First-principles data

r2SCAN gives lithium nickel hydride (Li2NiH6) [No. 225] a density of 2.02 g/cm³ and a cohesive energy of 2.68 eV/atom.
r2SCAN+U gives copper nickel fluoride (Cu2NiF6) [No. 14] a density of 4.91 g/cm³ and an energy above competing phases of 21 meV/atom.
r2SCAN predicts that CaTlIn intermetallic [No. 186] has a density of 7.16 g/cm³, an energy above competing phases of 5 meV/atom, a cohesive energy of 2.67 eV/atom and a states at Fermi level of 0.16 per eV per atom.
r2SCAN predicts that lithium magnesium aluminum germanide (LiMg2AlGe2) [No. 115] has a density of 3.21 g/cm³, an energy above competing phases of 76 meV/atom, a cohesive energy of 3.00 eV/atom and a states at Fermi level of 0.06 per eV per atom.
r2SCAN+U gives Al2Co3Na2O8F [No. 156] (no spin) a density of 3.92 g/cm³.
PBE gives MnFeAl2 [Fm-3m] a density of 5.51 g/cm³, an energy above competing phases of 42 meV/atom, a cohesive energy of 4.18 eV/atom and a states at Fermi level of 1.16 per eV per atom.
r2SCAN predicts that barium manganese phosphide (Ba7Mn16P16) [No. 123] has a density of 4.60 g/cm³, an energy above competing phases of 29 meV/atom, a cohesive energy of 4.05 eV/atom and a states at Fermi level of 0.33 per eV per atom.
r2SCAN gives Sr2PdGe2O7 [Cmcm] a density of 4.71 g/cm³, an energy above competing phases of 56 meV/atom and a cohesive energy of 5.09 eV/atom.